PtBi3 (space group P21/m) by r²SCAN+rVV10 → Pt 5d projected DOS at the Fermi level (states/eV per Pt atom) 0.19, Bi 6s projected DOS at the Fermi level (states/eV per Bi atom) 0.028, Bi 6p projected DOS at the Fermi level (states/eV per Bi atom) 0.41
Hf2NbC2 (space group C2/c, No. 15) by r2SCAN → Hf 5d projected DOS at the Fermi level (states/eV per Hf atom) 0.45, Nb 4d projected DOS at the Fermi level (states/eV per Nb atom) 0.63, C 2p projected DOS at the Fermi level (states/eV per C atom) 0.098
Mg6Ir11B6 (space group Pmmm, No. 47) by r2SCAN → Ir 5d projected DOS at the Fermi level (states/eV per Ir atom) 0.22, B 2p projected DOS at the Fermi level (states/eV per B atom) 0.069
Pd15AuSn4 (space group P4/mmm, No. 123) by r2SCAN → Pd 4d projected DOS at the Fermi level (states/eV per Pd atom) 0.63, Au 5d projected DOS at the Fermi level (states/eV per Au atom) 0.45, Sn 5s projected DOS at the Fermi level (states/eV per Sn atom) 0.11, Sn 5p projected DOS at the Fermi level (states/eV per Sn atom) 0.26
Fe2NiGaN (space group P4/mmm, No. 123) by r2SCAN → Fe 3d projected DOS at the Fermi level (states/eV per Fe atom) 0.30, Ni 3d projected DOS at the Fermi level (states/eV per Ni atom) 0.18, Ga 4s projected DOS at the Fermi level (states/eV per Ga atom) 0.006, Ga 4p projected DOS at the Fermi level (states/eV per Ga atom) 0.058, N 2p projected DOS at the Fermi level (states/eV per N atom) 0.040
ZnSn (space group P63/mmc) by r2SCAN → Zn 3d projected DOS at the Fermi level (states/eV per Zn atom) 0.013, Sn 5s projected DOS at the Fermi level (states/eV per Sn atom) 0.061, Sn 5p projected DOS at the Fermi level (states/eV per Sn atom) 0.51
Ca2LaIn3 (space group Cmmm, No. 65) by r2SCAN → Ca 3d projected DOS at the Fermi level (states/eV per Ca atom) 0.25, La 5d projected DOS at the Fermi level (states/eV per La atom) 0.66, La 4f projected DOS at the Fermi level (states/eV per La atom) 0.098, In 5s projected DOS at the Fermi level (states/eV per In atom) 0.041, In 5p projected DOS at the Fermi level (states/eV per In atom) 0.36
Y3Rh8Pt (space group R-3m, No. 166) by r2SCAN → Y 4d projected DOS at the Fermi level (states/eV per Y atom) 0.29, Rh 4d projected DOS at the Fermi level (states/eV per Rh atom) 0.84, Pt 5d projected DOS at the Fermi level (states/eV per Pt atom) 0.42
CrGeAsO (space group Pmc2_1, No. 26) by r2SCAN → Cr 3d projected DOS at the Fermi level (states/eV per Cr atom) 0.71, Ge 4s projected DOS at the Fermi level (states/eV per Ge atom) 0.071, Ge 4p projected DOS at the Fermi level (states/eV per Ge atom) 0.14, As 4s projected DOS at the Fermi level (states/eV per As atom) 0.023, As 4p projected DOS at the Fermi level (states/eV per As atom) 0.20, O 2p projected DOS at the Fermi level (states/eV per O atom) 0.15
SrGa2Sn (space group Pnma, No. 62) by r2SCAN → Sr 4d projected DOS at the Fermi level (states/eV per Sr atom) 0.23, Ga 4s projected DOS at the Fermi level (states/eV per Ga atom) 0.037, Ga 4p projected DOS at the Fermi level (states/eV per Ga atom) 0.20, Sn 5s projected DOS at the Fermi level (states/eV per Sn atom) 0.075, Sn 5p projected DOS at the Fermi level (states/eV per Sn atom) 0.18
YNi2Al2 (space group I4/mmm, No. 139) by r2SCAN → Y 4d projected DOS at the Fermi level (states/eV per Y atom) 0.76, Ni 3d projected DOS at the Fermi level (states/eV per Ni atom) 0.55, Al 3p projected DOS at the Fermi level (states/eV per Al atom) 0.48
Tb2Mn3Si5 (space group P4/mnc, No. 128) by r2SCAN → Tb 5d projected DOS at the Fermi level (states/eV per Tb atom) 0.38, Mn 3d projected DOS at the Fermi level (states/eV per Mn atom) 0.69, Si 3p projected DOS at the Fermi level (states/eV per Si atom) 0.14
Ni2PdCu3 (space group R-3m) by r2SCAN → Ni 3d projected DOS at the Fermi level (states/eV per Ni atom) 1.23, Pd 4d projected DOS at the Fermi level (states/eV per Pd atom) 0.35, Cu 3d projected DOS at the Fermi level (states/eV per Cu atom) 0.17
Ti2NiPtCu2Al2 (space group P-4m2, No. 115) by r2SCAN → Ti 3d projected DOS at the Fermi level (states/eV per Ti atom) 0.87, Ni 3d projected DOS at the Fermi level (states/eV per Ni atom) 0.32, Pt 5d projected DOS at the Fermi level (states/eV per Pt atom) 0.19, Cu 3d projected DOS at the Fermi level (states/eV per Cu atom) 0.16, Al 3p projected DOS at the Fermi level (states/eV per Al atom) 0.22
Ni6As (space group P4/mmm, No. 123) by r2SCAN → Ni 3d projected DOS at the Fermi level (states/eV per Ni atom) 1.31, As 4s projected DOS at the Fermi level (states/eV per As atom) 0.047, As 4p projected DOS at the Fermi level (states/eV per As atom) 0.27
La2Ru3Si5 (space group Ibam, No. 72) by r2SCAN → La 5d projected DOS at the Fermi level (states/eV per La atom) 0.25, La 4f projected DOS at the Fermi level (states/eV per La atom) 0.043, Ru 4d projected DOS at the Fermi level (states/eV per Ru atom) 0.36, Si 3p projected DOS at the Fermi level (states/eV per Si atom) 0.15